formula  symmetry  theory  result
GeSnO4  P21/c  MACE-MPA-0 (machine-learned potential)  volume of the conventional unit cell 133.1 Å³; number of formula units Z 2
NaLuTe2  P63/mmc  r²SCAN  unit cell volume (Z = 2) 250.1 Å³
NdRhSi3  I4mm  PBEsol  volume of the unit cell 169.7 Å³; number of formula units Z 2
TiNbSiGe  Pmm2  PET-OMAD-S (machine-learned potential)  unit cell volume (8 atoms) 124.8 Å³
SrZnF4  P4/mmm  PBEsol  volume of the unit cell 78.04 Å³; number of formula units Z 1
NaSr2MnAs3  Cm  PBE  unit cell volume (Z = 8) 1457 Å³; volume per atom 26.01 Å³
W3O6(BO3)2  P2  r²SCAN  unit cell volume (17 atoms) 249.1 Å³
Ti4O3N2  Immm  r²SCAN  cell volume 180.7 Å³; number of atoms in the cell 18
Li2PdAl  F-43m  PBE  volume of the conventional unit cell 227.4 Å³; number of formula units Z 4
alpha-GdC2  -  BEEF-vdW  unit cell volume (6 atoms) 89.58 Å³; volume per atom 14.93 Å³
HfCuSn  F-43m  HSE06  conventional cell volume (Z = 4) 235.2 Å³
SbTe5  C2221  r²SCAN+D4  unit cell volume (Z = 8) 1717 Å³
ZrV2H6  I4/mmm  r²SCAN  unit cell volume (Z = 2) 133.9 Å³
GaAl3O6  Cm  r²SCAN  cell volume 192.2 Å³; number of formula units Z 2
3C-SiC  -  PET-MAD-S 1.6 (machine-learned potential)  cell volume V (Z = 4) 82.76 Å³
C12H12Br2CdN4O6  Fdd2  r²SCAN+rVV10  conventional cell volume (296 atoms) 3425 Å³
RhAuCu4  Pmmm  r²SCAN  conventional cell volume 77.98 Å³; number of atoms in the cell 6
Cu3Ga3Al4  Im-3m  r²SCAN  volume of the conventional unit cell 627.6 Å³; number of atoms in the cell 40
MnCu5  C2/m  r²SCAN  cell volume 143.8 Å³; number of formula units Z 2
Sc4CoPt2Pd  R-3m  mBEEF  unit cell volume (hexagonal axes, 24 atoms) 410.1 Å³
Sc4SbS4  I4/m  PBEsol  unit-cell volume (18 atoms) 367.6 Å³
AlB2-type ScZn2  -  r²SCAN-L  cell volume (3 atoms) 51.22 Å³
Fr2EuCl4  I4/mmm  r²SCAN+rVV10  unit cell volume (Z = 2) 541.5 Å³
hexagonal ZrO  P-62m  MACE-MPA-0 (machine-learned potential)  volume of the unit cell 78.85 Å³; number of formula units Z 3; volume per atom 13.14 Å³